Hydrogen at an interstitial site in CaSc2TiO6 (R3) was studied in HSE06 hybrid DFT, where its ε(+1/0) − E_v equals 4.17 eV, its E_c − ε(+1/0) equals 1.03 eV, its ε(0/-1) − E_v equals 4.46 eV and its E_c − ε(0/-1) equals 0.74 eV. Within DD-RSH-CAM, a manganese atom occupying a silver lattice site in silver tetrachloroaurate (C2/c) (remark: further charges may be stable) is found to have an ε(+1/0) − E_v of 2.19 eV, an E_c − ε(+1/0) of 0.71 eV, an ε(0/-1) − E_v of 2.41 eV and an E_c − ε(0/-1) of 0.48 eV.